Formula, Space group, Method, Remark, Result
BiPdSbO6, P312, HSE06 + SOC, -, "intrinsic a-axis thermopower at 900 K -419 uV/K; thermopower S (undoped, c direction, 900 K) -157 uV/K"
Cr5S2Se6, P-3m1, r²SCAN, -, Cr–S nearest-neighbor distance 2.38 Å; Cr–Se nearest-neighbor distance 2.52 Å
PdPuS2, P21/c, r²SCAN, -, Pd–S nearest-neighbor distance 2.36 Å; Pu–S nearest-neighbor distance 2.75 Å
Ag3Ca2Pd, Cm, r²SCAN, -, free-carrier plasma frequency 4.57 eV; RMS Fermi velocity 7.22 ×10⁵ m/s; ρ_0 × λ 18.0 ×10⁻¹⁶ Ω m²; minimum plasma frequency 4.06 eV; plasma frequency along the direction where it is highest 4.87 eV; product of resistivity and electron mean free path along the most favourable axis 15.6 ×10⁻¹⁶ Ω m²
C12H12GdNaO12, C2221, HSE06, -, calculated smallest valence-to-conduction band separation at the same k-point 3.78 eV
AuMg3N, Pm-3m, PBEsol, -, bulk elastic modulus 91 GPa
cuprous chromite, P63/mmc, r2SCAN+U, -, phonon contribution to the Helmholtz free energy (T = 50 K) 70 meV/atom; phonon contribution to the Helmholtz free energy (T = 100 K) 68 meV/atom; phonon contribution to the Helmholtz free energy (T = 200 K) 60 meV/atom; phonon contribution to the Helmholtz free energy (T = 298 K) 44 meV/atom; phonon contribution to the Helmholtz free energy (T = 600 K) -40 meV/atom; phonon contribution to the Helmholtz free energy (T = 1000 K) -206 meV/atom
AcO6PuZn, P312, r²SCAN, -, basal-plane hole effective mass 2.4 m0; hole effective mass along c 2.9 m0
BiIrNSr2, P4/mmm, r2SCAN+rVV10, -, calculated band-gap energy 0.00 eV
AgBr6KNp, P-31c, r2SCAN+U, -, V_zz at the K nucleus -0.48 ×10²¹ V/m²; electric field gradient asymmetry η at the potassium nucleus 0.00; absolute value of the nuclear quadrupole coupling constant of potassium 0.703 MHz; max. NQR freq. (K) 0.351 MHz; V_zz at the Ag nucleus 0.62 ×10²¹ V/m²; electric field gradient asymmetry η at the silver nucleus 0.00
Co3La4NiO12, P-1, r2SCAN+U, -, 3d-projected electron count per Co site in the occupied bands 6.9; occupied Co 3d band center relative to the valence band maximum -3.88 eV; 2p-projected electron count per O site in the occupied bands 4.9; occupied O 2p band center relative to the valence band maximum -2.81 eV
CuS2C2O6Cl6, P-1, LDA, doubtful, mean atomic volume 15.1 Å3/atom
Hf2N3Y, P-3m1, r²SCAN, -, "ħω_p (intraband, unscreened) 6.83 eV; lowest plasmon energy 2.85 eV; transparency window width above the plasmon energy 0.24 eV; LSPR quality factor −ε′/ε″ (λ = 633 nm) 6.9; absorptance averaged over the solar spectrum in the opaque limit 17 %; visible light transmittance of a 10 nm film 79 %"
Li48TcO22N, Pm, r²SCAN, -, mass per unit volume 2.30 g/cm3; decomposition energy (negative if stable) 190 meV/atom; E_coh per atom 3.73 eV atom⁻¹
Cd2O4Rb3, C2/m, HSE06, -, maximum absolute site-projected moment within O spheres 0.44 Bohr magnetons
Ba3Bi2N2Sr3, P63/mmc, r2SCAN + SOC, -, spin splitting of the valence band 0.00 meV; valence-band spin-splitting constant 0.00 eV Å; energy separation of the spin-split conduction bands 0.00 meV; conduction-band spin-splitting constant α 0.00 eV Å